Computed values

| compound | symmetry | system | method | calculated minimum direct energy gap [eV] |
|---|---|---|---|---|
| K4Nb2S11 | Pca21 | on the r2SCAN+rVV10 structure | hybrid DFT (HSE06) | 2.28 |